| crystal | space group | system | theory | remark | result | expt. |
|---|---|---|---|---|---|---|
| AgInLaSr | F-43m | - | r²SCAN | - | energy above hull 54 meV/atom; cohesive energy 3.17 eV/atom; states at Fermi level 0.82 per eV per atom; unenhanced Sommerfeld coefficient 7.76 mJ/(mol K²); density 6.13 g/cm³ | - |
| Ni2PtZn3Zr3 (10-10) | P-62m | film 12.0 angstroms in thickness | PBEsol+DMFT | - | electronic heat capacity coefficient γ 17.748 mJ/(mol K²) | - |
| Y2PtAu3Ga4 | P-4m2 | - | r²SCAN | - | energy above hull 33 meV/atom; cohesive energy 4.30 eV/atom; states at Fermi level 0.46 per eV per atom; unenhanced Sommerfeld coefficient 10.8 mJ/(mol K²); density 10.71 g/cm³; formation energy with spin-orbit coupling -0.761 eV/atom | - |
| Sn2O(C4O4)·H2O | C2/m | - | r2SCAN+rVV10 | - | isochoric heat capacity (50 K) 55 J/(mol K); isochoric heat capacity (100 K) 106 J/(mol K); isochoric heat capacity (200 K) 165 J/(mol K); isochoric heat capacity (298 K) 203 J/(mol K); isochoric heat capacity (600 K) 272 J/(mol K); isochoric heat capacity (1000 K) 308 J/(mol K) | - |
| H8Rh2Sr | Cmmm | - | r²SCAN | - | energy above hull 69 meV/atom; cohesive energy 3.13 eV/atom; states at Fermi level 0.08 per eV per atom; unenhanced Sommerfeld coefficient 2.0 mJ/(mol K²); density 5.64 g/cm³ | - |
| B6P (boron subphosphide) | Cmce | - | r2SCAN, harmonic, at constant volume | - | harmonic heat capacity at 298 K by r2SCAN 79.1 J/(mol K) | - |
| CoO8Rh2Te | Cmmm | - | r2SCAN+U | - | energy above hull 55 meV/atom; states at Fermi level 0.05 per eV per atom; unenhanced Sommerfeld coefficient 1.4 mJ/(mol K²); density 6.73 g/cm³; formation energy with spin-orbit coupling -1.098 eV/atom | - |
| Fe3Ni4Pt | Pmma | - | r²SCAN | - | energy above hull 51 meV/atom; cohesive energy 4.92 eV/atom; states at Fermi level 0.52 per eV per atom; unenhanced Sommerfeld coefficient 9.84 mJ/(mol K²); density 10.59 g/cm³; formation energy with spin-orbit coupling -0.135 eV/atom | - |
| Nb2Pt3Ru3 | Pmmm | - | r²SCAN | - | energy above hull 0.0 meV/atom; cohesive energy 6.64 eV/atom; states at Fermi level 0.44 per eV per atom; unenhanced Sommerfeld coefficient 8.24 mJ/(mol K²); density 14.93 g/cm³; formation energy with spin-orbit coupling -0.536 eV/atom | - |
| NbSe3TeW | P3m1 | - | PBEsol+DMFT | - | electronic heat capacity coefficient γ 13.182 mJ/(mol K²) | - |
| CaMg6O8Zn | P4/mmm | - | r²SCAN | - | isochoric heat capacity (50 K) 16 J/(mol K); isochoric heat capacity (100 K) 96 J/(mol K); isochoric heat capacity (200 K) 242 J/(mol K); isochoric heat capacity (298 K) 310 J/(mol K); isochoric heat capacity (600 K) 373 J/(mol K); isochoric heat capacity (1000 K) 389 J/(mol K) | - |
| Au3Fe2Pd3 | Pmmm | - | r²SCAN | - | energy above hull 34 meV/atom; cohesive energy 4.08 eV/atom; states at Fermi level 0.37 per eV per atom; unenhanced Sommerfeld coefficient 6.96 mJ/(mol K²); density 13.79 g/cm³; formation energy with spin-orbit coupling -0.104 eV/atom | - |
| C2N2VZr3 | R-3m | - | PBEsol+DMFT | not the ground state | electronic heat capacity coefficient γ 25.320 mJ/(mol K²) | - |
| CoSi (cobalt monosilicide) | Pnma | -0.5% strain applied along the [010] axis | PBEsol+DMFT | - | electronic heat capacity coefficient γ 4.590 mJ/(mol K²) | unstrained CoSi (P213): Sommerfeld coefficient 1.3 mJ/(mol K²) |
| BiNbO4 (bismuth niobate) | C2/c | - | r2SCAN, harmonic, at constant volume | - | harmonic heat capacity at 298 K by r2SCAN 118.8 J/(mol K) | BiNbO4 (phase not stated): heat capacity 121.3 J/(mol K) (298.15 K) |
| Hf2N4Zr | Cmcm | - | r²SCAN | - | vibrational entropy (50 K) 9.8 J/(mol K); vibrational entropy (100 K) 36.4 J/(mol K); vibrational entropy (200 K) 91.0 J/(mol K); vibrational entropy (298 K) 138.6 J/(mol K); vibrational entropy (600 K) 242.9 J/(mol K); vibrational entropy (1000 K) 327.6 J/(mol K) | - |